DFT results

## AgCd<sub>2</sub>AlTe<sub>4</sub> (#121)
r2SCAN+rVV10 results
Pugh's ductility index (B/G): 3.05
longitudinal elastic wave velocity (v<sub>l</sub>): 3.44 km s⁻¹
S-wave velocity V<sub>S</sub>: 1.64 km s⁻¹
average sound velocity: 1.85 km s⁻¹
θ<sub>D</sub>: 172 K
κ<sub>ph</sub>,min: 0.37 W/m-K